First-principles data

1. monoclinic CuNiRh (space group P2<sub>1</sub>/m): r²SCAN E<sub>hull</sub> 45 meV/atom, atomisation energy per atom 4.62 eV atom⁻¹, total DOS at the Fermi energy 0.86 per eV per atom, bare Sommerfeld coefficient 6.09 mJ/(mol K²), ρ<sub>calc</sub> 10.29 g/cm³
2. V5Fe4P4 (space group I4/m): r²SCAN E<sub>hull</sub> 51 meV/atom, atomisation energy per atom 4.92 eV atom⁻¹, total DOS at the Fermi energy 0.42 per eV per atom, bare Sommerfeld coefficient 12.9 mJ/(mol K²), ρ<sub>calc</sub> 6.32 g/cm³
3. Na4Al3Si3O12I (space group P-43n): r²SCAN vibrational entropy at 50 K 46 J/(mol K), vibrational entropy at 100 K 133 J/(mol K), vibrational entropy at 200 K 304 J/(mol K), vibrational entropy at 298 K 446 J/(mol K), vibrational entropy at 600 K 766 J/(mol K), vibrational entropy at 1000 K 1035 J/(mol K)
4. CuGaSeS (space group Cc): PET-OMAD-S (machine-learned potential) linear CTE α<sub>avg</sub> (300 K) 8.051 ppm/K, Grüneisen constant γ at room temperature 0.931, heat capacity at room temperature under constant pressure 92.92 J/(mol K), third-law entropy at 298.15 K 134.12 J/(mol K)
5. tetragonal GaMnSn (space group I4/mmm): r²SCAN E<sub>hull</sub> 77 meV/atom, atomisation energy per atom 3.19 eV atom⁻¹, total DOS at the Fermi energy 0.45 per eV per atom, bare Sommerfeld coefficient 3.15 mJ/(mol K²), ρ<sub>calc</sub> 7.13 g/cm³, ΔE<sub>f</sub> with SOC -0.079 eV atom⁻¹
6. cubic Mg<sub>3</sub>Pr (space group Fm-3m): r²SCAN E<sub>hull</sub> 0.0 meV/atom, total DOS at the Fermi energy 0.45 per eV per atom, bare Sommerfeld coefficient 4.28 mJ/(mol K²), ρ<sub>calc</sub> 3.46 g/cm³ [experiment: density 3.485 g/cm³ (Fe3Al type, single crystal)]
7. YScNiRh (space group F-43m): r²SCAN E<sub>hull</sub> 93 meV/atom, atomisation energy per atom 5.19 eV atom⁻¹, total DOS at the Fermi energy 0.57 per eV per atom, bare Sommerfeld coefficient 5.36 mJ/(mol K²), ρ<sub>calc</sub> 6.85 g/cm³
8. tetragonal AlPt<sub>5</sub>Y (space group P4/mmm): r²SCAN E<sub>hull</sub> 65 meV/atom, atomisation energy per atom 6.09 eV atom⁻¹, total DOS at the Fermi energy 0.53 per eV per atom, bare Sommerfeld coefficient 8.82 mJ/(mol K²), ρ<sub>calc</sub> 15.37 g/cm³, ΔE<sub>f</sub> with SOC -0.877 eV atom⁻¹